Simulation summary

Ga4N3P [P-43m] by PET-OMAD-S (machine-learned potential) -> unit cell volume (8 atoms) 106.7 Å³
calcium nitride fluoride [R-3m] by HSE06 -> unit cell volume (hexagonal axes) 185.9 Å³, number of atoms in the cell 12
Ba2Zn3CdO6 [C2] by HISS+SOC -> unit cell volume 331.6 Å³, number of formula units Z 2, volume per atom 13.82 Å³
chalcopyrite cadmium tin arsenide [I-42d] by PET-OMat-S (machine-learned potential) -> conventional cell volume (Z = 4) 473.7 Å³
ZnIn6Al2SnN10 [P21] by r²SCAN -> unit cell volume (Z = 2) 558.8 Å³
CoIn7Ga8Al16O48 [C2] by r2SCANh -> unit cell volume (160 atoms) 1821 Å³
PtHgF6 [R-3] by PET-OMat-S+D3(BJ) (machine-learned potential) -> unit cell volume (hexagonal axes, Z = 3) 347.2 Å³
Rb4CuMnF8 [I4/mcm] by PBE+U -> unit-cell volume 1032 Å³, number of atoms in the cell 56, volume per atom 18.43 Å³
VWSiC3 [P3m1] by PET-MAD-S 1.6 (machine-learned potential) -> unit cell volume (Z = 1) 68.60 Å³, volume per atom 11.43 Å³
CaCdAs [C2/m] by OFR2 -> unit-cell volume 300.4 Å³, number of atoms in the cell 12, volume per atom 25.04 Å³
YTiNi4Ga2 [P-6m2] by r²SCAN -> conventional cell volume (Z = 1) 116.6 Å³
RbCrF3 [I4/mcm] by PBE -> unit cell volume (20 atoms) 326.8 Å³
thorium sesquiselenide [Pnma] by r2SCAN+rVV10 -> cell volume (20 atoms) 522.6 Å³, volume per atom 26.13 Å³
Ca3IrC4 [C2/m] by MACE-MPA-0 (machine-learned potential) -> unit cell volume (16 atoms) 265.9 Å³, volume per atom 16.62 Å³
Ni2In3 [P-3m1] by PBEsol -> unit cell volume (5 atoms) 86.22 Å³
CeSH [P63/mmc] by r²SCAN -> unit cell volume 103.6 Å³, number of atoms in the cell 6, volume per atom 17.26 Å³